Calculated properties

Q: What does r2SCAN+D3(BJ) give for Sr2SnI6 [C2/m] (+1.5% biaxial strain in the (001) plane)?
A: The cell volume per atom is 45.3 A^3/atom.

Task: estimate the r2SCAN+rVV10 result for monoclinic HfO2(10-1) covered by rhombohedral As(0001).
Answer: minimum interfacial distance 1.88 angstrom and interface dipole 0.20 eV

Task: estimate the r2SCAN+rVV10 result for a film of Ir(111) on ZrO2(100) (polar orthorhombic hafnia structure) (remark: this method failed a lab check: a work of adhesion's change between two substrates).
Answer: work of interfacial separation per unit area 1.68 J/m², work of adhesion (capped at twice the metal surface energy) 1.68 J/m² and wetting angle θ 115 deg

Task: estimate the PET-OMAD-S (machine-learned potential) result for ZrPtAl [#189].
Answer: cell volume per atom 17.4 A^3/atom

Q: What does HSE06 give for maricite-type NaNiPO4?
A: The maximum magnitude of the atomic-sphere moment μ(Ni) is 1.73 Bohr magnetons.

Q: What does r2SCAN give for LaPd4Cu2Al [#166]?
A: The optical reflectivity R at 450 nm is 49 %, the optical reflectivity R at 550 nm is 55 %, the optical reflectivity R at 633 nm is 60 % and the optical reflectivity R at 650 nm is 62 %.

Task: estimate the r2SCAN+rVV10 result for amorphous La44Hf28Sr28 oxide (remark: a learned potential made the glass).
Answer: optical dielectric constant 3.98 and static relative permittivity 21.3

Task: estimate the r2SCAN+rVV10 with HSE06 band edges result for the rhombohedral CuRhO2(10-14)/cubic CdTe(110) interface.
Answer: valence band offset ΔE_v (positive if lower in CdTe) -1.05 eV and conduction band offset ΔE_c (positive if lower in CdTe) -0.05 eV

Task: estimate the r2SCAN with HSE06's shift result for amorphous Al56Si34Ge10 oxide (remark: a learned potential made the glass).
Answer: calculated Tauc bandgap E_g 5.378 eV and optical constant n at 633 nm 1.602

Q: What does r2SCAN give for B2 FeRh [Pm-3m]?
A: The net spin moment is 2.20 Bohr magnetons per atom.
When it is measured, the saturation moment per atom is 1.85 μB (CsCl-type, polycrystal, 52.0 at.% Rh; high-temperature ferromagnetic phase, extrapolated to 0 K, magnetization).

Task: estimate the r2SCAN result for GaAl2P3 [#9].
Answer: stiffness coefficient c11 170 GPa, stiffness coefficient c12 54.3 GPa, stiffness coefficient c13 43.8 GPa, stiffness coefficient c22 170 GPa, stiffness coefficient c23 43.9 GPa and stiffness coefficient c33 181 GPa

Q: What does HSE06 give for the (001) face of BiTiNbO6 [#1] (top layer a half layer of Bi, then O and O, from the bulk band edges)?
A: The valence band maximum below the vacuum level is 6.28 eV.